compound, space group, system, method, remark, result
monoclinic K6OS2, P2_1/c, -, r²SCAN+rVV10, -, EFG Vzz (O) -1.88 ×10²¹ V/m²; electric field gradient asymmetry η at the oxygen nucleus 0.55; absolute value of eQV_zz/h at the oxygen nucleus 1.16 MHz; highest O NQR frequency 0.332 MHz; EFG Vzz (S) -2.29 ×10²¹ V/m²; electric field gradient asymmetry η at the sulfur nucleus 0.89
glassy (HfO2)0.942(Y2O3)0.058, -, -, r²SCAN+rVV10, a learned potential made the glass, average Z*(Hf) 5.01 e; average Z*(O) -2.51 e; average Z*(Y) 3.96 e
trigonal EuGeSbO6, P312, -, DFT-r2SCAN, -, Ge 4p orbital occupancy per atom 0.9; Ge 4p-band center vs. VBM (occupied states) -4.26 eV; Sb 5s orbital occupancy per atom 0.7; Sb 5s-band center vs. VBM (occupied states) -7.69 eV; Sb 5p orbital occupancy per atom 1.1; Sb 5p-band center vs. VBM (occupied states) -4.36 eV
rhombohedral FeSiP3O11, R-3c, -, r²SCAN+U, -, hydrostatic pressure coefficient of the energy gap 38.7 meV/GPa; calculated volume deformation potential of the band gap aV -1.97 eV; d ln M/d ln V 0.00; bulk modulus under hydrostatic loading 50.8 GPa
hexagonal PF3, P6_3, at a pressure of 1 GPa, rev-vdW-DF2, -, volume per atom 15.8 Å³ per atom
wurtzite-derived Zn3WN4, -, N_{W} center, DFT-HSE06, -, (3+/2+) thermodynamic transition level above the valence band edge 1.19 eV; (3+/2+) thermodynamic transition level below the conduction band edge 2.65 eV; (2+/+) thermodynamic transition level above the valence band edge 1.62 eV; (2+/+) thermodynamic transition level below the conduction band edge 2.22 eV; (+/-) thermodynamic transition level above the valence band edge 1.67 eV; (+/-) thermodynamic transition level below the conduction band edge 2.17 eV
tetragonal Mg2ScGe, P4/mmm, "Mg_{Ge}[0] center, 32-atom cell, μi = μi(pure element)", DFT-r2SCAN, -, formation energy 1.69 eV
P42/mnm ZnSb2O6(100) on P42/mnm SnO2(100), -, -, r²SCAN+rVV10 with HSE06 band edges, -, hole barrier from ZnSb2O6 into SnO2 -0.09 eV; electron barrier from SnO2 into ZnSb2O6 -0.13 eV
rhombohedral CoPd3, R-3m, -, DFT-r2SCAN, -, density of states at the Fermi energy 0.84 per eV per atom
orthorhombic CN(010), Pnnm, thickness t = 7.9 Å, DFT-r2SCAN, -, γ_surf 2.24 J/m2
Ca(HSeO3)2·H2O, P-1, -, DFT-r2SCAN, -, VB1–VB2 splitting 0.12 eV
tetragonal Sn3Sb2As, I4/mmm, -, r²SCAN+rVV10, "metallic, and in good metals electrons carry most of the heat", ratio of bulk modulus to shear modulus 1.79; P-wave velocity VP 4.02 km s⁻¹; shear-wave speed cs 2.28 km s⁻¹; average sound velocity 2.53 km s⁻¹; characteristic Debye temperature Θ 252 K; glass limit of κ_lat 0.53 W m-1 K-1
Zr2N, P-1, no spin, DFT-r2SCAN, -, volume per atom 16.1 Å³ per atom
monoclinic Sr3B2S6, C2/c, -, DFT-r2SCAN, -, average phonon frequency of the Sr atoms 108 1/cm; average phonon frequency of the B atoms 630 1/cm; average phonon frequency of the S atoms 237 1/cm
monoclinic NbTiSi4, C2/m, -, HISS, -, lowest zone-center optical phonon frequency (negative if imaginary) 184.7 1/cm
trigonal Rb2AgRhH6, P-3m1, -, G0W0+BSE, -, E_opt (first bright exciton) 3.811 eV; refractive index at λ = 589 nm from the Bethe–Salpeter equation 1.950